DFT results

## CsNa2As (Pmmn), neutral cesium vacancy (V_{Cs}), cell size N_atoms = 32
r2SCAN+D3(BJ) results
computed width of the largest electronic gap close to E_F: 0.727 eV
computed E_gap (HOMO-LUMO): 0.000 eV